First-principles data

Ca4CoNi2C5 (space group C2/m), gap: own, wavelength: 193, period: 100, width: 30, height: 150; Meep, on r²SCAN+rVV10; WGP ER (λ = 193 nm): 20.9 dB; TM transmittance of the wire-grid polarizer at 193 nm: 28 %